Calculations on Sc₆SnSb₂Se₃ in No. 12 with r²SCAN yield a number of electrons in occupied 3d states per Sc atom of 1.9, a Sc 3d-band center vs. EF (occupied states) of -2.80 eV, a number of electrons in occupied 5s states per Sn atom of 1.5, a Sn 5s-band center vs. EF (occupied states) of -7.65 eV, a number of electrons in occupied 5p states per Sn atom of 3.3 and a Sn 5p-band center vs. EF (occupied states) of -2.04 eV.

With r²SCAN, we obtain for Y2W2O7(TeO3)2 in P-1 a V/N of 13.3 Å³ per atom.

Calculations on Si at the Al position in Sr₃Al₂As₄ in No. 15 with HSE yield an E(0/+1) - E_VBM of 1.47 eV, an E_CBM - E(0/+1) of 0.31 eV, an E(−1/0) - E_VBM of 1.54 eV and an E_CBM - E(−1/0) of 0.23 eV.

Calculations on Zn substituting for Al in In3AlAs2Sb2 in C2 (1 in 5) with r²SCAN yield a unit-cell parameter a of 8.770 Å, a b of 12.44 Å, a c lattice constant of 6.208 Å, an average distance from the dopant site to its 4 nearest neighbors of 2.554 Å and a relative change in mean atomic volume of -0.245 %.

Calculations on Y₅Mg in No. 8 with r²SCAN yield an electric field gradient (EFG) Vzz at magnesium nuclei of 0.78 ×10²¹ V/m², a ηQ(Mg) of 0.55, an abs(CQ) for Mg of 3.77 MHz and a maximum magnesium nuclear quadrupole resonance (NQR) frequency of 1.07 MHz.

With r²SCAN, we obtain for LaPd₄Te₂ in No. 136 a La-5d N(EF) per eV per La atom of 0.40, a La-4f N(EF) per eV per La atom of 0.10, a Pd-4d N(EF) per eV per Pd atom of 0.55, a Te-5s N(EF) per eV per Te atom of 0.025 and a Te-5p N(EF) per eV per Te atom of 0.44.

Calculations on Sr vacancy in Sr(OH)2 in Pnma with HSE yield an E(−2/0) - E_VBM of 2.26 eV and an E_CBM - E(−2/0) of 3.66 eV.

With r²SCAN, we obtain for Sr₃Ag₂Ge₃ in No. 63 an enthalpy of formation of -0.53 eV atom⁻¹.

With r²SCAN, we obtain for La₂PdPtSn₄ in No. 6 a resistivity–mean free path product along the worst axis of 34.8 ×10⁻¹⁶ Ω m².

With r²SCAN, we obtain for Pb₃Y₄F₁₈ in No. 217 an enthalpy of formation of -3.72 eV atom⁻¹.

Calculations on Ba₃Tm₂O₅F₂ in No. 139 with HSE (remark: 4f levels left out) yield a calculated E_gap of 5.26 eV.

With r²SCAN+rVV10, we obtain for K₂TbTmS₄ in No. 10 (remark: 4f levels left out) a convex hull distance ΔE_hull of 2 meV atom⁻¹ and a mass per unit volume of 4.41 g cm⁻³.

With r²SCAN, we obtain for BaRu3O9 in P21/m a ⟨V_Bader⟩(Ba) of 21.7 Å3, a ⟨V_Bader⟩(Ru) of 9.9 Å3 and a ⟨V_Bader⟩(O) of 12.7 Å3.

Calculations on ordered In₀.₂₅Al₀.₇₅BO₃ in No. 155 with r²SCAN yield an elastic constant C11 of 469 GPa, an elastic constant C12 of 178 GPa, an elastic constant C13 of 94.0 GPa, an elastic constant C33 of 291 GPa, an elastic constant C44 of 77.3 GPa and an elastic constant C14 of 19.2 GPa.

With r²SCAN, we obtain for ScAl(BO₃)₂ in No. 148 (evaluated at temperature T = 300 K) a 50% thermal conductivity accumulation frequency of 138 cm⁻¹ and a 90% thermal conductivity accumulation frequency of 314 cm⁻¹.

Calculations on K₂NbF₆ in No. 136 with r²SCAN shifted to the HSE06 gap yield a calculated energy difference ΔE (absorption onset minus band gap) of 5.20 eV, a photon energy at which the direct absorption coefficient reaches 10 μm⁻¹ of 8.17 eV, an α_dir(589 nm) of 0.00 per μm and a η_max of an ideal 0.5 μm thick solar cell (direct transitions only) of 0.7 %.

With r²SCAN+rVV10, we obtain for SrCu₂Sb₂O₄Se₂ in No. 139 a 400–700 nm absorption cross section per volume of a sphere in water in the small-particle limit of 8.7 μm²/μm³ and a 700–1350 nm absorption cross section per volume of a sphere in water in the small-particle limit of 21 μm²/μm³.

With r²SCAN, we obtain for BaAu₂InSn in No. 119 a modulus of elasticity in shear of 23.2 GPa, an E-modulus of 62.0 GPa, a Poisson's ratio ν of 0.34, a mass per unit volume of 9.67 g cm⁻³, a bulk modulus of elasticity of 63.1 GPa and an elastic anisotropy (universal index) of 0.89.

With r²SCAN, we obtain for VNi₆Al in No. 123 an electric field gradient (EFG) Vzz at vanadium nuclei of 0.91 ×10²¹ V/m², a ηQ(V) of 0.00, an abs(CQ) for V of 1.14 MHz, a maximum vanadium nuclear quadrupole resonance (NQR) frequency of 0.245 MHz, an electric field gradient (EFG) Vzz at aluminum nuclei of 0.04 ×10²¹ V/m² and a ηQ(Al) of 0.00.

Calculations on Fe3IrCd in Cmcm with r²SCAN yield a mass per unit volume of 10.68 g cm⁻³, an energy relative to competing phases of 41 meV atom⁻¹, a cohesive energy of the solid of 4.53 eV atom⁻¹ and a density of states at the Fermi level of 0.42 per eV per atom.

With r²SCAN, we obtain for CaRh₂Cu₄ in No. 139 a closest Cu–Cu contact distance of 2.47 Å, a closest Rh–Rh contact distance of 2.53 Å and a Ca–Cu nearest-neighbor distance of 2.75 Å.

With r²SCAN+rVV10, we obtain for Te₂S₃O₁₃ in No. 5 an enthalpy of formation of -1.20 eV atom⁻¹.

With r²SCAN, we obtain for LaIrPtAl₅ in No. 44 an interband part of Im ε(ω) at a photon energy of 0.5 eV of 36, an interband part of Im ε(ω) at a photon energy of 0.75 eV of 35, an interband part of Im ε(ω) at a photon energy of 1 eV of 34, an interband part of Im ε(ω) at a photon energy of 1.25 eV of 28, an interband part of Im ε(ω) at a photon energy of 1.5 eV of 24 and an interband part of Im ε(ω) at a photon energy of 2 eV of 18.

Calculations on NaCuNpSe₃ in No. 63 with r²SCAN yield a magnitude of the Np spin magnetic moment with spin-orbit coupling of 2.94 μB.

Calculations on YHfNi₂ in No. 123 with r²SCAN yield a 400–700 nm absorption cross section per volume of a sphere in water in the small-particle limit of 19 μm²/μm³ and a 700–1350 nm absorption cross section per volume of a sphere in water in the small-particle limit of 8.0 μm²/μm³.

With SevenNet-l3i5+D3(BJ) (machine-learned potential), we obtain for ordered SnS₀.₅Se₁.₅ in No. 12 (ordering with C2/m symmetry, 39% of pairs unlike) a total energy with respect to the Cm configuration with 50% unlike-atom pairs of -2.089 meV atom⁻¹.

With PET-OMat-S (machine-learned potential), we obtain for LaAg₄Al₂ in No. 139 a K0 of 80 GPa.

Calculations on SiO₂ in No. 58 with r²SCAN shifted to the HSE06 gap yield a photon energy at which the direct absorption coefficient reaches 1 μm⁻¹ of 9.13 eV, a calculated energy difference ΔE (absorption onset minus band gap) of 1.68 eV, a photon energy at which the direct absorption coefficient reaches 10 μm⁻¹ of 9.54 eV, an α_dir(589 nm) of 0.00 per μm and a η_max of an ideal 0.5 μm thick solar cell (direct transitions only) of 0.0 %.

With r²SCAN+rVV10, we obtain for CuSn₂Sb₃ (1 1 0) in No. 9 (terminated by half a layer of Sb over Cu and, on the other side, terminated by half a layer of Sb over Sn) an average surface energy of 0.69 J/m2 and a mean direction-averaged surface stress (tensile positive) of 1.4 N/m.

With HSE, we obtain for CaO₆Br₂ in No. 15 a calculated E_gap of 5.60 eV.

Calculations on SrRhIrSn₂ in No. 129 with r²SCAN yield an electric field gradient (EFG) Vzz at strontium nuclei of 1.14 ×10²¹ V/m², a ηQ(Sr) of 0.00, an abs(CQ) for Sr of 8.40 MHz, a maximum strontium nuclear quadrupole resonance (NQR) frequency of 1.40 MHz, an electric field gradient (EFG) Vzz at rhodium nuclei of -3.31 ×10²¹ V/m² and a ηQ(Rh) of 0.00.

With r²SCAN with HSE06 band edges, we obtain for Ba at the K position in K₃B₆O₁₀Br in No. 160 a ZPL position for hole capture by a center of charge 0 of 5.52 eV, a relaxation energy for hole capture in charge state 0 of 2.22 eV, a mean energy of the phonons coupled to hole capture by a centre of charge 0 of 99 meV, a S (Huang–Rhys, lower bound) for h⁺ capture at q = 0 of 22.5, a classical barrier ΔEb for non-radiative hole capture in the 0 charge state of 1.23 eV and a peak photon energy emitted if hole capture by the 0 charge state is radiative of 3.30 eV.